DFT results

At the DFT (r2SCAN) level, CeB6 (cerium hexaboride) (space group Pm-3m, no. 221) shows an E above hull of 0.0 meV/atom, an atomization energy per atom of 6.46 eV per atom and a theoretical density of 4.84 g/cm^3. Experiment gives CeB6 (Pm-3m) a density of 4.87 g/cm³ (298 K).

According to hybrid DFT (HSE06), Ti3PdSr4O12 (space group P-1, no. 2) has a computed E_gap of 2.2 eV.

According to Boltzmann equation in the hybrid HSE06, Mg3Sb2 (space group P-3m1) (temperature: 300) has an average κL at room temperature (HSE06, BTE) of 1.37 W m-1 K-1, a lattice contribution to the thermal conductivity at room temperature, minimized over direction (Boltzmann equation, HSE06 hybrid functional) of 1.34 W m-1 K-1, a κL anisotropy (max/min) at room temperature from the HSE06 phonon BTE of 1.06, an avg. phonon linewidth/frequency (300 K, BTE, HSE06) of 7.81 % and a coherence fraction κC/κL at room temperature (HSE06, BTE) of 11.60 %. Experimentally, it has a thermal conductivity of 1.4 W/(m K) (300 K).

According to r2SCAN with HSE06 band edges, the point defect Cu_Mg in wurtzite-stannite MgCu2SiSe4 (growth conditions most conducive to defect formation) has a defect formation energy at mid-gap of -0.21 eV.

According to r2SCAN+rVV10, YOCl (space group R-3m) has an electron density-of-states effective mass of 3.9 m0, a CB effective density of states at room temperature of 2e+20 cm⁻³, an energy offset of the second conduction band from the first of 1.45 eV, an effective mass of a hole (m*h) of 2.7 m0, a valence band DOS mass of 4.0 m0 and an effective DOS Nv (T = 300 K) of 2e+20 cm⁻³.

According to HSE06 + spin-orbit coupling, electrons in CsV3O8 (space group P21/m) has a maximum power factor divided by relaxation time at room temperature of 6.6 ×10¹⁰ W/(m K² s), a maximum power factor divided by relaxation time at 600 K of 11 ×10¹⁰ W/(m K² s) and a maximum power factor divided by relaxation time at 900 K of 13 ×10¹⁰ W/(m K² s).

According to DFT (r2SCAN), the (001) Ru2CuBr6 surface (space group Cm, no. 8) (slab: large) has a r²SCAN adsorption energy of H of 0.48 eV, a ΔE_CO* (r2SCAN) of -0.66 eV and an atomic hydrogen adsorption energy minus CO adsorption energy from the r²SCAN meta-GGA of 1.14 eV.

According to DFT (PBEsol), the (11-20) Cd3Mg2S4Se surface (space group R3m, no. 160) (4.1 Å slab) has a conduction band minimum below the vacuum level of 3.7 eV.

According to DFT (r2SCAN), OsCa2Tl3O6 (space group C2/m, no. 12) has a magnitude of ms(Os) with SOC of 1.30 μ_B.

At the r2SCANh level, Zn2HgSe3 (space group Fdd2, no. 43) shows an atomic volume of 25 Å³/atom.

According to DFT (r2SCAN), Ti9AlMg2N12 (space group R3m, no. 160) has a net magnetization of 0.0 μB/atom.

According to hybrid DFT (HSE06), Hf3Sb (space group Pm-3n) has a bulk elastic modulus of 116 GPa.